Q: What does HSE06 give for Sc$_{2}$CO (space group R$\bar{3}$m)?
A: The limited density-of-states mass of the electrons in HSE06 is 0.73 mₑ.